Computed values

r2SCAN+U + spin-orbit coupling run on Zn2Ni3O8 (space group C2/m), electrons (remark: The undoped crystal's own electrons and holes change the coefficient by 10 μV/K or more up to 10¹⁹ per cm³ at 900 K, and the second set's often at heavier doping and lower temperature too. Those values hang on the gap, and on giving electrons and holes the same relaxation time. HSE06 gives these bands a gap of 2.32 eV) finished: thermopower S with 1e+18 carriers/cm³ at 300 K = -666 μV K⁻¹, thermopower S with 1e+19 carriers/cm³ at 300 K = -469 μV K⁻¹, thermopower S with 1e+20 carriers/cm³ at 300 K = -282 μV K⁻¹, thermopower S with 1e+21 carriers/cm³ at 300 K = -132 μV K⁻¹
HSE06 + spin-orbit coupling run on In1 La1 O1 Se2 (space group P4/nmm), p-type transport finished: thermopower S with 1e+18 carriers/cm³ at 300 K = 459 μV K⁻¹, thermopower S with 1e+19 carriers/cm³ at 300 K = 266 μV K⁻¹, thermopower S with 1e+20 carriers/cm³ at 300 K = 108 μV K⁻¹, thermopower S with 1e+21 carriers/cm³ at 300 K = 53 μV K⁻¹
HSE06 + spin-orbit coupling run on Ni1 Ru1 Sb2 Ti2 (space group I-42d), conduction electrons finished: thermopower S with 1e+18 carriers/cm³ at 300 K = -535 μV K⁻¹, thermopower S with 1e+19 carriers/cm³ at 300 K = -339 μV K⁻¹, thermopower S with 1e+20 carriers/cm³ at 300 K = -158 μV K⁻¹, thermopower S with 1e+21 carriers/cm³ at 300 K = -47 μV K⁻¹
HSE06 + spin-orbit coupling run on Ba1 In4 Ir1 (space group Pmma), conduction electrons finished: thermopower S with 1e+18 carriers/cm³ at 300 K = 5 μV K⁻¹, thermopower S with 1e+19 carriers/cm³ at 300 K = 5 μV K⁻¹, thermopower S with 1e+20 carriers/cm³ at 300 K = 5 μV K⁻¹, thermopower S with 1e+21 carriers/cm³ at 300 K = 4 μV K⁻¹
r2SCAN + spin-orbit coupling run on Ba2La3Si3O12F (space group P63/m), electrons (remark: The electrons are so heavy that they may hop rather than move in bands, which the calculation assumes) finished: thermopower S with 1e+18 carriers/cm³ at 300 K = -828 μV K⁻¹, thermopower S with 1e+19 carriers/cm³ at 300 K = -630 μV K⁻¹, thermopower S with 1e+20 carriers/cm³ at 300 K = -432 μV K⁻¹, thermopower S with 1e+21 carriers/cm³ at 300 K = -238 μV K⁻¹
r2SCAN + spin-orbit coupling run on Bi1 F7 Ge1 (space group P21), p-type transport finished: thermopower S with 1e+18 carriers/cm³ at 300 K = 553 μV K⁻¹, thermopower S with 1e+19 carriers/cm³ at 300 K = 356 μV K⁻¹, thermopower S with 1e+20 carriers/cm³ at 300 K = 170 μV K⁻¹, thermopower S with 1e+21 carriers/cm³ at 300 K = 50 μV K⁻¹
HSE06 + spin-orbit coupling run on Al1 H4 K1 O14 P4 (space group P-1), conduction electrons finished: thermopower S with 1e+18 carriers/cm³ at 300 K = -409 μV K⁻¹, thermopower S with 1e+19 carriers/cm³ at 300 K = -218 μV K⁻¹, thermopower S with 1e+20 carriers/cm³ at 300 K = -71 μV K⁻¹
HSE06 + spin-orbit coupling run on PtGeO4 (space group C2/m), holes finished: thermopower S with 1e+18 carriers/cm³ at 300 K = 706 μV K⁻¹, thermopower S with 1e+19 carriers/cm³ at 300 K = 508 μV K⁻¹, thermopower S with 1e+20 carriers/cm³ at 300 K = 312 μV K⁻¹, thermopower S with 1e+21 carriers/cm³ at 300 K = 139 μV K⁻¹
HSE06 + spin-orbit coupling run on Ba5 S1 Se4 (space group Immm), p-type transport finished: thermopower S with 1e+18 carriers/cm³ at 300 K = 538 μV K⁻¹, thermopower S with 1e+19 carriers/cm³ at 300 K = 342 μV K⁻¹, thermopower S with 1e+20 carriers/cm³ at 300 K = 164 μV K⁻¹, thermopower S with 1e+21 carriers/cm³ at 300 K = 64 μV K⁻¹
HSE06 + spin-orbit coupling run on C2H6Ag2N12 (space group C2/c), conduction electrons (remark: The electrons are so heavy that they may hop rather than move in bands, which the calculation assumes) finished: thermopower S with 1e+18 carriers/cm³ at 300 K = -749 μV K⁻¹, thermopower S with 1e+19 carriers/cm³ at 300 K = -550 μV K⁻¹, thermopower S with 1e+20 carriers/cm³ at 300 K = -351 μV K⁻¹, thermopower S with 1e+21 carriers/cm³ at 300 K = -145 μV K⁻¹
HSE06 + spin-orbit coupling run on Ba4 Hf3 S10 (space group I4/mmm), conduction electrons finished: thermopower S with 1e+18 carriers/cm³ at 300 K = -425 μV K⁻¹, thermopower S with 1e+19 carriers/cm³ at 300 K = -231 μV K⁻¹, thermopower S with 1e+20 carriers/cm³ at 300 K = -63 μV K⁻¹
r2SCAN + spin-orbit coupling run on CuAuIn2Se4 (space group I-42m), electrons (remark: The undoped crystal's own electrons and holes change the coefficient by 10 μV/K or more up to 10¹⁸ per cm³ at 300 K, up to 10¹⁹ at 600 K and up to 10¹⁹ at 900 K, and the second set's often at heavier doping and lower temperature too. Those values hang on the gap, and on giving electrons and holes the same relaxation time. r2SCAN usually makes a gap too narrow. HSE06 gives these bands a gap of 0.22 eV) finished: thermopower S with 1e+18 carriers/cm³ at 300 K = -54 μV K⁻¹, thermopower S with 1e+19 carriers/cm³ at 300 K = -70 μV K⁻¹, thermopower S with 1e+20 carriers/cm³ at 300 K = -27 μV K⁻¹
HSE06 + spin-orbit coupling run on B3 O6 Sb1 (space group C2), p-type transport finished: thermopower S with 1e+18 carriers/cm³ at 300 K = 658 μV K⁻¹, thermopower S with 1e+19 carriers/cm³ at 300 K = 460 μV K⁻¹, thermopower S with 1e+20 carriers/cm³ at 300 K = 266 μV K⁻¹, thermopower S with 1e+21 carriers/cm³ at 300 K = 93 μV K⁻¹
r2SCAN + spin-orbit coupling run on Ag2 F6 Se1 (space group C2/m), p-type transport finished: thermopower S with 1e+18 carriers/cm³ at 300 K = 584 μV K⁻¹, thermopower S with 1e+19 carriers/cm³ at 300 K = 387 μV K⁻¹, thermopower S with 1e+20 carriers/cm³ at 300 K = 198 μV K⁻¹, thermopower S with 1e+21 carriers/cm³ at 300 K = 63 μV K⁻¹
HSE06 + spin-orbit coupling run on Li3AsO4 (lithium orthoarsenate) (space group Pmn21), p-type transport finished: thermopower S with 1e+18 carriers/cm³ at 300 K = 693 μV K⁻¹, thermopower S with 1e+19 carriers/cm³ at 300 K = 496 μV K⁻¹, thermopower S with 1e+20 carriers/cm³ at 300 K = 306 μV K⁻¹, thermopower S with 1e+21 carriers/cm³ at 300 K = 152 μV K⁻¹
r2SCAN + spin-orbit coupling run on Pr1 Pt2 (space group Fd-3m), conduction electrons (remark: The undoped crystal's own electrons and holes change the coefficient by 10 μV/K or more up to 10²¹ per cm³ at 300 K, up to 10²¹ at 600 K and up to 10²¹ at 900 K, and the second set's often at heavier doping and lower temperature too. Those values, of which some even have their sign reversed, hang on the overlap, and on giving electrons and holes the same relaxation time) finished: thermopower S with 1e+18 carriers/cm³ at 300 K = 20 μV K⁻¹, thermopower S with 1e+19 carriers/cm³ at 300 K = 20 μV K⁻¹, thermopower S with 1e+20 carriers/cm³ at 300 K = 21 μV K⁻¹, thermopower S with 1e+21 carriers/cm³ at 300 K = 18 μV K⁻¹
r2SCAN + spin-orbit coupling run on Rb2Si2O5 (rubidium disilicate) (space group C2/c), conduction electrons finished: thermopower S with 1e+18 carriers/cm³ at 300 K = -397 μV K⁻¹, thermopower S with 1e+19 carriers/cm³ at 300 K = -208 μV K⁻¹
r2SCAN + spin-orbit coupling run on orthorhombic distrontium silicide (space group Pnma), conduction electrons (remark: The undoped crystal's own electrons and holes change the coefficient by 10 μV/K or more up to 10¹⁹ per cm³ at 900 K, and the second set's often at heavier doping and lower temperature too. Those values hang on the gap, and on giving electrons and holes the same relaxation time. r2SCAN usually makes a gap too narrow) finished: thermopower S with 1e+18 carriers/cm³ at 300 K = -351 μV K⁻¹, thermopower S with 1e+19 carriers/cm³ at 300 K = -168 μV K⁻¹, thermopower S with 1e+20 carriers/cm³ at 300 K = -50 μV K⁻¹
r2SCAN + spin-orbit coupling run on S2 Se1 Sn3 (space group P-3m1), p-type transport (remark: The undoped crystal's own electrons and holes change the coefficient by 10 μV/K or more up to 10¹⁹ per cm³ at 300 K, up to 10²⁰ at 600 K and up to 10²⁰ at 900 K, and the second set's often at heavier doping and lower temperature too. Those values, of which some even have their sign reversed, hang on the gap, and on giving electrons and holes the same relaxation time. r2SCAN usually makes a gap too narrow. HSE06 gives these bands a gap of 0.16 eV) finished: thermopower S with 1e+19 carriers/cm³ at 300 K = 251 μV K⁻¹, thermopower S with 1e+20 carriers/cm³ at 300 K = 90 μV K⁻¹, thermopower S with 1e+21 carriers/cm³ at 300 K = 42 μV K⁻¹
HSE06 + spin-orbit coupling run on Ba2MgSi2O7 (dibarium magnesium disilicate) (space group P-421m), p-type transport (remark: The holes are so heavy that they may hop rather than move in bands, which the calculation assumes) finished: thermopower S with 1e+18 carriers/cm³ at 300 K = 773 μV K⁻¹, thermopower S with 1e+19 carriers/cm³ at 300 K = 574 μV K⁻¹, thermopower S with 1e+20 carriers/cm³ at 300 K = 376 μV K⁻¹, thermopower S with 1e+21 carriers/cm³ at 300 K = 176 μV K⁻¹
r2SCAN + spin-orbit coupling run on Cd5(BO3)3F (space group Cm), electrons finished: thermopower S with 1e+18 carriers/cm³ at 300 K = -372 μV K⁻¹, thermopower S with 1e+19 carriers/cm³ at 300 K = -185 μV K⁻¹, thermopower S with 1e+20 carriers/cm³ at 300 K = -55 μV K⁻¹
HSE06 + spin-orbit coupling run on F1 Lu1 O3 Se1 (space group P21/m), p-type transport finished: thermopower S with 1e+18 carriers/cm³ at 300 K = 686 μV K⁻¹, thermopower S with 1e+19 carriers/cm³ at 300 K = 488 μV K⁻¹, thermopower S with 1e+20 carriers/cm³ at 300 K = 291 μV K⁻¹, thermopower S with 1e+21 carriers/cm³ at 300 K = 110 μV K⁻¹
HSE06 + spin-orbit coupling run on P1 Rh1 Sb1 (space group P21/c), conduction electrons finished: thermopower S with 1e+18 carriers/cm³ at 300 K = -541 μV K⁻¹, thermopower S with 1e+19 carriers/cm³ at 300 K = -346 μV K⁻¹, thermopower S with 1e+20 carriers/cm³ at 300 K = -171 μV K⁻¹, thermopower S with 1e+21 carriers/cm³ at 300 K = -84 μV K⁻¹
HSE06 + spin-orbit coupling run on Ba3 O6 Sc2 (space group I4/mmm), conduction electrons finished: thermopower S with 1e+18 carriers/cm³ at 300 K = -539 μV K⁻¹, thermopower S with 1e+19 carriers/cm³ at 300 K = -341 μV K⁻¹, thermopower S with 1e+20 carriers/cm³ at 300 K = -144 μV K⁻¹, thermopower S with 1e+21 carriers/cm³ at 300 K = -20 μV K⁻¹